Compound	Symmetry	System	Method	Remark	Result
BaGa₄O₇	Pmn2₁	Ba-site K	HSE06 hybrid DFT	further charges may be stable	(0/1−) CTL above the VBM 0.82 eV; (0/1−) CTL below the CBM 3.76 eV
ScCu₂O₄	I4₁/a	-	PBEsol+DMFT	-	largest long-lived d-shell local moment in the paramagnetic state 0.331 Bohr magnetons; maximum equal-time d-shell moment 0.861 Bohr magnetons; quasiparticle mass renormalization 2.020
AgP10	P-1	-	r2SCAN+rVV10	-	C44 34.4 GPa; C55 7.2 GPa; C66 10.2 GPa; C14 0.9 GPa; C15 -0.8 GPa; C16 -2.7 GPa
Ag₂ZnSnS₄	I-4	-	r2SCAN meta-GGA	-	highest linear electro-optical (Pockels) coefficient 4.79 pm/V; maximum n³r 84.2 pm/V; largest n³r divided by the dielectric constant along the field 8.76 pm/V
tetragonal Nb₅Te₄ (110)/cubic Cu (111) interface, coincidence cell 4	-	-	r2SCAN+rVV10	-	work of separation W_sep 1.49 J/m²; minimum interfacial distance 2.55 angstrom; contact potential across the interface -0.732 eV
BiMg₂O₄	Fd-3m	-	r2SCAN meta-GGA	-	DOS at EF with SOC 0.04 per eV per atom
CrWN₂	Cm	(001) biaxial strain, ε = -2.25%	DFT (PBEsol)	doubtful	elastic strain energy 19.54 meV per atom
BaPt2Zn	R-3m	-	r2SCAN meta-GGA	-	intraband plasma frequency 5.21 eV; Fermi velocity vF (rms) 7.04 ×10⁵ m/s; bulk resistivity × electron mean free path 13.9 ×10⁻¹⁶ Ω m²; minimum plasma energy ħω_p 2.51 eV; maximum plasma frequency 6.13 eV; ρλ product along the best axis 10.4 ×10⁻¹⁶ Ω m²
Zr8CO3	C2/m	-	r2SCAN meta-GGA	-	imaginary part of the interband dielectric function at 3 eV 12; imaginary part of the interband dielectric function at 5 eV 8.7
CsCo₂PdBr₈	R-3	-	r2SCAN+U+rVV10	-	n(Br 4p) per atom summed over filled states 5.4; centroid of the occupied Br 4p PDOS (E_VBM = 0) -2.29 eV
WMo₂	P-1	-	r2SCAN meta-GGA	-	n(W 5d) per atom summed over filled states 4.9; DOS-weighted average of E − EF over occupied W 5d states -3.13 eV; n(Mo 4d) per atom summed over filled states 5.2; DOS-weighted average of E − EF over occupied Mo 4d states -3.04 eV
MnTiV₂O₆	P1	-	r2SCAN+U	-	modulus of rigidity 70.6 GPa; elastic modulus (E) 189 GPa; Poisson's coefficient ν 0.34; ρ_calc 4.76 g/cc; bulk modulus (K) 198 GPa; elastic anisotropy index Aᵁ 0.36
swedenborgite (NaBe₄SbO₇)	-	-	r2SCAN meta-GGA	-	maximum thickness-shear electromechanical coupling coefficient k² 0.3 %; largest effective e31 of a substrate-clamped film 0.23 C/m2; max. energy harvesting FoM 0.59 GPa
La₆SbS₅	C2/m	-	r2SCAN+rVV10	-	cell volume per atom 26.8 Å³ per atom
Nb2PtGa	Pmmm	-	r2SCAN meta-GGA	-	distance between nearest niobium atoms 2.75 angstrom; dNN(Pt–Ga) 2.78 angstrom
Li2HgSnSe4	I-42m	-	AFQMC on cohesion (against r2SCAN)	-	auxiliary-field quantum Monte Carlo correction to the cohesive energy 0.08 eV atom⁻¹
CaGa	Cmcm	-	r2SCAN meta-GGA	-	TCR at room temperature 0.34 % per K; resistivity ρ at T = 77 K 9.2 μΩ·cm; 300 K resistivity of a 8 nm line along the most conductive of the three axes 32 μΩ·cm; current-weighted average electron MFP ⟨ℓ⟩ at room temperature 5.0 nm; Drude relaxation time at room temperature 6.4 fs; electronic thermal conductivity κe at room temperature estimated using the Wiedemann-Franz law 17 W/(m K)
PdNi₃Ge₂	P4mm	-	r2SCAN meta-GGA	-	ρ_calc 9.202 g/cc; average nearest-neighbour interatomic distance 2.357 angstrom; cell length a 3.557 angstrom; length of lattice vector c 6.100 angstrom; average distance from the Pd site to its 13 nearest neighbors 2.798 angstrom
SrLa₂Al₂O₇	I4mm	-	HSE06 hybrid DFT	-	theoretical direct gap Eg^dir 4.66 eV; theoretical fundamental gap including spin–orbit effects 4.38 eV; ρ_calc 6.21 g/cc; signed distance to the hull of all other phases (positive above) 9 meV per atom
BaV₂Sb₂	Pm	-	r2SCAN meta-GGA	-	net magnetic moment μ 0.00 μB per atom
Hf₃Si₂	P4/mbm	(001) biaxial strain, ε = +0.5%	vdW-DF-cx	-	electronic DOS in a window of about ±0.2 eV centered on the Fermi energy 0.710 states/eV per atom; elastic strain energy 0.651 meV per atom; average in-plane stress (σxx + σyy)/2 (tensile > 0) 1.103 GPa
TlMoOI₄	C2	-	HSE06 hybrid DFT	-	maximum absolute local magnetic moment on Mo (atomic-sphere integration) 0.41 Bohr magnetons
Co₅RuAl₆	Cmmm	-	r2SCAN meta-GGA	-	largest magnetic moment from the spin density integrated over an atomic sphere 0.48 Bohr magnetons
Sr₆Ge₂N	P2₁/c	-	r2SCAN meta-GGA	-	formation energy relative to the convex hull 0.0 meV per atom; cohesion energy 3.25 eV atom⁻¹; ρ_calc 3.91 g/cc